Simulation summary

Crystal & Space group & System & Theory & Remark & Result \\
\hline
monoclinic HfO$_{2}$ & - & $\mathrm{C_{O}}$–$\mathrm{F_{O}}$ pair & hybrid DFT (HSE06) & - & metastable (+4/+3) level relative to the valence band maximum 2.67 eV; metastable (+4/+3) level's depth below the conduction band minimum 3.01 eV; metastable (+3/+2) level relative to the valence band maximum 2.50 eV; metastable (+3/+2) level's depth below the conduction band minimum 3.19 eV; metastable (+2/+1) level relative to the valence band maximum 2.93 eV; metastable (+2/+1) level's depth below the conduction band minimum 2.76 eV \\
hafnon (HfSiO$_{4}$) & - & $\mathrm{V_{Hf}}$–$\mathrm{H_{i}}$ pair & hybrid DFT (HSE06) & v_Hf–H_i(-5) may not be converged & metastable (-4/-5) level relative to the valence band maximum 4.85 eV; metastable (-4/-5) level's depth below the conduction band minimum 2.39 eV \\
wurtzite AlN & P63mc & Si on Al's site next to a vacancy of N & hybrid DFT (HSE06) & Si_Al–v_N(+4) may not be converged & metastable (+4/+3) level relative to the valence band maximum 0.59 eV; metastable (+4/+3) level's depth below the conduction band minimum 5.01 eV \\
β-Ga$_{2}$O$_{3}$ & - & $\mathrm{C_{O}}$–$\mathrm{S_{O}}$ pair & DFT (r2SCAN) & - & metastable (+3/+2) level relative to the valence band maximum 0.74 eV; metastable (+2/+1) level relative to the valence band maximum 1.16 eV; metastable (+1/0) level relative to the valence band maximum 0.84 eV \\
bromellite (BeO) & - & $\mathrm{B_{Be}}$–$\mathrm{V_{O}}$ pair & hybrid DFT (HSE06) & B_Be–v_O can rearrange into a lower defect & metastable (+3/+2) level relative to the valence band maximum 3.48 eV; metastable (+3/+2) level's depth below the conduction band minimum 6.10 eV; metastable (+2/+1) level relative to the valence band maximum 3.28 eV; metastable (+2/+1) level's depth below the conduction band minimum 6.29 eV; metastable (+1/0) level relative to the valence band maximum 6.84 eV; metastable (+1/0) level's depth below the conduction band minimum 2.73 eV \\
ordered Hf$_{0.5}$Zr$_{0.5}$O$_{2}$ & Pc, monoclinic & $\mathrm{W_{Hf}}$–$\mathrm{V_{Hf}}$ pair, atomically ordered alloy & hybrid DFT (HSE06) & W_Hf–v_Hf(-5) may not be converged; W_Hf–v_Hf can rearrange into a lower defect; a level of W_Hf–v_Hf may be missing & metastable (-5/-6) level relative to the valence band maximum 5.44 eV; metastable (-5/-6) level's depth below the conduction band minimum 0.14 eV \\
alpha-Al2O3 & R-3c & Cl on O's site next to N on O's site & DFT (r2SCAN) & - & metastable (+3/+2) level relative to the valence band maximum -0.21 eV \\
cubic Y$_{2}$O$_{3}$ & - & $\mathrm{Al_{Y}}$–$\mathrm{O_{i}}$ pair & PBE0 & - & metastable (+2/+1) level relative to the valence band maximum 1.43 eV; metastable (+1/0) level relative to the valence band maximum 1.38 eV \\
Si$_{2}$N$_{2}$O & Cmc2$_{1}$, orthorhombic & $\mathrm{B_{Si}}$–$\mathrm{O_{N}}$ pair & hybrid DFT (HSE06) & - & metastable (0/-1) level relative to the valence band maximum 6.21 eV; metastable (0/-1) level's depth below the conduction band minimum 0.40 eV; metastable (-1/-2) level relative to the valence band maximum 5.23 eV; metastable (-1/-2) level's depth below the conduction band minimum 1.38 eV \\
m-ZrO$_{2}$ & - & $\mathrm{Mg_{Zr}}$–$\mathrm{Si_{Zr}}$ pair & DFT (r2SCAN) & - & metastable (-1/-2) level relative to the valence band maximum 0.62 eV \\
4H-SiC & - & $\mathrm{Cl_{C}}$–$\mathrm{N_{i}}$ pair & DFT (r2SCAN) & Cl_C–N_i(+2) is lower with its parts further apart & metastable (+2/+1) level relative to the valence band maximum 1.88 eV \\
α-quartz SiO$_{2}$ & - & $\mathrm{Zr_{Si}}$–$\mathrm{Na_{i}}$ pair & DFT (r2SCAN) & - & metastable (+1/0) level relative to the valence band maximum 5.55 eV \\
hexagonal La2O3 & P-3m1 & F on O's site next to Sr on La's site & hybrid DFT (HSE06) & - & metastable (-1/-2) level relative to the valence band maximum 4.56 eV; metastable (-1/-2) level's depth below the conduction band minimum 0.75 eV \\